Calculated properties

crystal, symmetry, case, method, remark, result
orthorhombic yttrium silicide Y3Si4, Cmcm, "Si-site Ge (GeSi) (next to 2 Si), 1-in-16 replacement", GGA-PBEsol, -, density of states within about 0.4 eV of the Fermi energy 0.385 states/eV per atom
PdAgCuS4, Imma, at 3 GPa, WC, "doubtful: the average over energy may be far from the value at the Fermi level itself, and can even change the other way", density of states within about 0.4 eV of the Fermi energy 0.482 states/eV per atom
trigonal Pd2In3 intermetallic, P-3m1, "In-site Pb (PbIn) (6-fold site), 1-in-18 replacement", HSE, -, density of states within about 0.4 eV of the Fermi energy 0.239 states/eV per atom
Sr2Au2PSb, Amm2, -, GGA-PBEsol, -, density of states within about 0.4 eV of the Fermi energy 0.287 states/eV per atom; highest zone-center phonon frequency of the computed cell 240.1 cm⁻¹